DFT results

Formula  Space group  System  measured  Functional  Remark  Result
V5Ru2Pt3  C2/m  -  -  r2SCAN meta-GGA  -  volume 13.8 Å³ per atom
Pm-3m Ti3AlC(100) on I41/a BaWO4(001)  -  -  -  r2SCAN+rVV10  -  shortest distance across 1.87 Å; interface dipole 1.77 eV
AsSeS  #12  -  -  r2SCAN with spin–orbit coupling  The undoped crystal's own electrons and holes change the coefficient by 10 μV/K or more up to 10¹⁹ per cm³ at 600 K and up to 10²⁰ at 900 K, and the second set's often at heavier doping and lower temperature too. Those values, of which some even have their sign reversed, hang on the gap, and on giving electrons and holes the same relaxation time. r2SCAN usually makes a gap too narrow. HSE06 gives these bands a gap of 0.69 eV  undoped Seebeck coefficient (third, 300 K) 554 μV/K; undoped Seebeck coefficient (third, 600 K) 225 μV/K; undoped Seebeck coefficient (third, 900 K) 194 μV/K
SrMg₂Rh₂B  #123  -  -  r2SCAN meta-GGA  -  field gradient Vzz (Sr) -4.13 ×10²¹ V/m²; field gradient's asymmetry (Sr) 0.00; quadrupole coupling size (Sr) 30.5 MHz; highest NQR line (Sr) 5.08 MHz; field gradient Vzz (Mg) -1.58 ×10²¹ V/m²; field gradient's asymmetry (Mg) 0.00
beta-Ti₂Be₁₇  -  -  -  r2SCAN meta-GGA  -  states at the Fermi level 0.17 per eV per atom
Ag₂SrO₂  #15  -  -  GGA-PBEsol  -  mean electron effective mass 1.03 electron masses
zinc orthosilicate-V  #74  indium on the zinc site (In(Zn)) (site 2 of 3), 1 in 8  undoped Zn2SiO4 (willemite, R-3): band gap 5.4 eV  r2SCAN+D3(BJ)-ATM  -  computed widest gap near the Fermi level 2.495 eV; computed gap between filled and empty levels 0.000 eV
C₁₈H₁₅AlCl₃P  #2  -  -  HSE06 hybrid DFT  -  computed least direct gap 4.94 eV; computed band gap with spin-orbit coupling 4.89 eV
BaCa₂La  #123  -  -  r2SCAN meta-GGA  -  lowest optical phonon at the zone centre (negative if imaginary) 46.15 cm⁻¹
BaCu₃F₉  #38  -  -  r2SCAN meta-GGA  -  energy above hull 99 meV/atom; cohesive energy 3.95 eV/atom; density 4.64 g/cm³
CrV₂S₄(100)  #12  top layer S, then Cr  -  r2SCAN meta-GGA  -  work function 6.79 eV
CsNaPtSb2  Cmcm  -  -  r2SCAN+rVV10  -  electrons per atom (filled shells, Sb 5p) 3.8; band centre from the valence band top (filled shells, Sb 5p) -2.51 eV